First-principles data

We ran r²SCAN+U on perovskite RbVF3 and found that its modulus of elasticity in shear is 41.1 GPa, its Young's modulus of elasticity is 104 GPa, its Poisson ratio (ν) is 0.27, its crystal density is 4.37 g cm⁻³, its incompressibility K is 75.1 GPa and its AU is 0.63.

We ran r²SCAN on WSiO5 [No. 15] and found that its modulus of elasticity in shear is 61.3 GPa, its Young's modulus of elasticity is 148 GPa, its Poisson ratio (ν) is 0.21, its crystal density is 5.51 g cm⁻³, its incompressibility K is 48.2 GPa and its AU is 5.8.

When DyV6Sn6 [No. 191] is calculated with r²SCAN, the modulus of elasticity in shear is 88.4 GPa, the Young's modulus of elasticity is 216 GPa, the Poisson ratio (ν) is 0.22, the crystal density is 8.20 g cm⁻³, the incompressibility K is 129 GPa and the AU is 0.05.

We ran r²SCAN on Ca2Rh4Ge3Sb [No. 115] and found that its modulus of elasticity in shear is 37.6 GPa, its Young's modulus of elasticity is 102 GPa, its Poisson ratio (ν) is 0.36, its crystal density is 7.41 g cm⁻³, its incompressibility K is 122 GPa and its AU is 0.14.